Calculated properties

PBEsol gives Fe$_2$Ti$_5$C$_5$Sb [P4/mmm, tetragonal] a net magnetic moment μ of 0.0 Bohr magnetons per atom. r2SCAN gives GaCo$_4$Mn$_3$ [I4/mmm, tetragonal] a largest local moment of 3.12 μB, a magnetization of 1.55 T and a magnitude of the spin polarisation P at the Fermi energy of 72 %.